Computed values

SSc4Se3Te2 (space group C2, monoclinic)
functional: DFT-r2SCAN
unit cell volume: 531.4 Å³
number of formula units Z: 2

IrMgTaZn (space group F-43m, cubic)
functional: DFT-r2SCAN
cell volume (16 atoms): 244.0 Å³

Ba2Cu21Mg14Pt8 (space group R3m, rhombohedral)
functional: DFT-r2SCAN
volume of the unit cell (hexagonal axes, 135 atoms): 2221 Å³

F8SnV (space group Cmmm, orthorhombic)
functional: r2SCAN+rVV10
volume of the conventional unit cell (Z = 2): 243.2 Å³
volume per atom: 12.16 Å³

HfO12Sr4Ti3 (space group Cmmm, orthorhombic)
functional: DFT-r2SCAN
unit cell volume: 498.4 Å³
number of atoms in the cell: 40

Ge3Ni5 (space group C2/c, monoclinic)
functional: DFT-r2SCAN
unit cell volume (32 atoms): 387.5 Å³
volume per atom: 12.11 Å³

ScBiO3 (space group R3c)
functional: DFT-PBEsol
volume of the conventional unit cell (hexagonal axes, 30 atoms): 404.5 Å³

Al2Cu4NbTi (space group P4/mmm, tetragonal)
functional: PET-OMat-S (machine-learned potential)
unit cell volume (8 atoms): 111.3 Å³

H2HfZr (space group Pmmm, orthorhombic)
functional: DFT-r2SCAN
volume of the conventional unit cell: 50.96 Å³
number of atoms in the cell: 4

BaO2Zn (space group P3121, trigonal)
functional: DFT-r2SCAN
unit cell volume (Z = 3): 201.5 Å³

La3AlSn3 (space group Cmcm)
functional: DFT-r2SCAN
cell volume (28 atoms): 852.6 Å³

Ag2Na2S4U (space group C2/m, monoclinic)
functional: DFT-r2SCAN
cell volume (18 atoms): 403.0 Å³
volume per atom: 22.39 Å³

CaOsS3 (space group Pm-3m, cubic)
functional: BLYP
unit cell volume: 111.0 Å³
number of atoms in the cell: 5
volume per atom: 22.20 Å³

BaGa (space group R-3m, rhombohedral)
functional: r2SCAN+rVV10
unit cell volume (hexagonal axes): 462.7 Å³
number of formula units Z: 6

InGaPSb (space group R3m)
functional: PBE+D3(BJ)
unit cell volume (hexagonal axes): 327.7 Å³
number of formula units Z: 3

B7GaN8 (space group Imm2, orthorhombic)
functional: r2SCAN+D3(BJ)
unit cell volume (Z = 2): 311.4 Å³